DFT results

Calculations on Sr2Mg2Sb3 (C2/m) with r2SCAN+rVV10 yield an elastic stiffness constant C44 of 31.3 GPa, an elastic stiffness constant C55 of 28.6 GPa, an elastic stiffness constant C66 of 19.8 GPa, an elastic stiffness constant C15 of -6.8 GPa, an elastic stiffness constant C25 of 2.8 GPa and an elastic stiffness constant C35 of -4.4 GPa.
Calculations on Ba4PdPtCl2 (P2/m) with r2SCAN+rVV10 yield an ε2^inter(3 eV) of 5.8 and an ε2^inter(5 eV) of 4.6.